First-principles data

Calculations on Ge3P2 in Imma, orthorhombic with DFT (r2SCAN) yield a unit cell volume of 498.0 Å³ and a number of atoms in the cell of 20.